Simulation summary

MoS2 in P63/mmc, Li migration by the interstitial mechanism, bulk 2H, charge +1 by HSE06 => 2D migration barrier in the (0 0 1) plane 0.46 eV